First-principles data

According to r2SCAN+SOC, SrAg5 (P6/mmm) has a volume of the unit cell (Z = 1) of 129.6 Å³ and a volume per atom of 21.60 Å³.
At the SevenNet-l3i5 (machine-learned potential) level, CdScAlTe₄ (I-4, no. 82) shows a volume of the unit cell of 495.5 Å³ and a number of formula units Z of 2.
At the PET-OMat-S (machine-learned potential) level, HfGe₃O₈ (P2/m, no. 10) shows a volume of the unit cell of 125.9 Å³, a number of formula units Z of 1 and a volume per atom of 10.49 Å³.
According to PET-OMat-S (machine-learned potential), C15 HfCo₂ (Fd-3m, no. 227) has a volume of the unit cell (Z = 8) of 323.0 Å³ and a volume per atom of 13.46 Å³.
At the GGA-PBEsol level, Ti₂Ge₅C₇ (R3m, no. 160) shows a volume of the unit cell (hexagonal axes) of 513.4 Å³ and a number of atoms in the cell of 42.
According to r²SCAN, ZnNbF6 (P42/m) has a volume of the unit cell (16 atoms) of 224.3 Å³.
According to r²SCAN, La₅Sn₂Si₂ (Cmce, no. 64) has a volume of the unit cell (Z = 4) of 1116 Å³.
According to r2SCAN+rVV10, LaYNiS₅ (P2₁/c, no. 14) has a volume of the unit cell of 644.2 Å³ and a number of formula units Z of 4.
At the PET-OMat-S (machine-learned potential) level, NaWF6 (Fm-3m) shows a volume of the unit cell of 617.6 Å³ and a number of formula units Z of 4.
At the GGA-PBE level, zinc-blende BeS (F-43m) shows a volume of the unit cell of 115.9 Å³, a number of formula units Z of 4 and a volume per atom of 14.49 Å³.
According to LDA, OsHBr₆ (C2/m, no. 12) (remark: doubtful) has a volume of the unit cell of 352.0 Å³ and a number of atoms in the cell of 16.
According to GGA-PBEsol, Tl₂InGaSe₄ (I-42m, no. 121) has a volume of the unit cell (16 atoms) of 420.2 Å³.
According to HSE, Co₂P₂SeS (P2₁, no. 4) has a volume of the unit cell of 164.0 Å³, a number of formula units Z of 2 and a volume per atom of 13.67 Å³.
According to r2SCAN+rVV10, RbC₂ (P6₃/mmc, no. 194) has a volume of the unit cell of 464.2 Å³, a number of formula units Z of 6 and a volume per atom of 25.79 Å³.
According to r2SCAN0, α-quartz SiO₂ has a volume of the unit cell (9 atoms) of 112.4 Å³ and a volume per atom of 12.49 Å³.
According to PW91, hexagonal diamond Si has a volume of the unit cell (4 atoms) of 83.53 Å³ and a volume per atom of 20.88 Å³.
According to HSE, MgCd₂Hf₃N₆ (P31m, no. 157) has a volume of the unit cell (Z = 1) of 158.5 Å³.
According to MACE-MPA-0 (machine-learned potential), HfZr₃Se₈ (P1, no. 1) has a volume of the unit cell of 280.3 Å³ and a number of formula units Z of 1.
According to r²SCAN, Zr₄GaGeC₂ (P-6m2, no. 187) has a volume of the unit cell of 134.3 Å³ and a number of atoms in the cell of 8.
According to GGA-PBEsol, LaSnC (P4/nmm, no. 129) has a volume of the unit cell of 138.2 Å³ and a number of formula units Z of 2.
At the r²SCAN level, Li2ThGeS4 (P2/m) shows a volume of the unit cell (8 atoms) of 167.9 Å³ and a volume per atom of 20.98 Å³.
At the GGA-PBEsol level, Cs₂PoI₆ (I4/m, no. 87) shows a volume of the unit cell of 804.4 Å³ and a number of atoms in the cell of 18.
According to GGA-PBEsol, CoPdB (Fmmm, no. 69) has a volume of the unit cell (Z = 8) of 243.2 Å³.
At the r²SCAN level, BaNd2Sc2O7 (P42/mnm) shows a volume of the unit cell (Z = 4) of 685.4 Å³ and a volume per atom of 14.28 Å³.
At the r²SCAN level, Hf₅ZrN₅ (C2/m, no. 12) shows a volume of the unit cell (Z = 2) of 279.4 Å³ and a volume per atom of 12.70 Å³.
At the GGA-PBEsol level, BaSrZrSnO6 (P4/nmm) shows a volume of the unit cell (20 atoms) of 281.3 Å³.
At the RPBE level, Li3Sb (Fm-3m) shows a volume of the unit cell (16 atoms) of 291.7 Å³.
According to r²SCAN, MgSn₂F₆ (P2₁/c, no. 14) has a volume of the unit cell (18 atoms) of 313.9 Å³ and a volume per atom of 17.44 Å³.
At the r²SCAN level, Cr₂AlB₂ (Cmmm, no. 65) shows a volume of the unit cell of 93.00 Å³ and a number of formula units Z of 2.
At the r²SCAN level, MgSeO₃ (Pnma, no. 62) shows a volume of the unit cell of 227.6 Å³ and a number of formula units Z of 4.
At the r²SCAN level, iridarsenite (IrAs₂) shows a volume of the unit cell (Z = 4) of 211.8 Å³.
At the r²SCAN level, Pt3Sb2S2 (I213) shows a volume of the unit cell of 576.0 Å³ and a number of formula units Z of 4.